C6H11N3O6 in P-1 by r2SCAN+rVV10 -> cell volume (Z = 2) 450.3 Å³
Mn4InAlC2 in P-6m2 by DFT-PBEsol -> unit cell volume 91.45 Å³, number of formula units Z 1
Ra2VSi2O7Cl in P4bm by r2SCAN+U -> volume of the conventional unit cell (26 atoms) 409.5 Å³
C6H8CaN2O8S2 in P-1 by r2SCAN+rVV10 -> unit cell volume (54 atoms) 569.2 Å³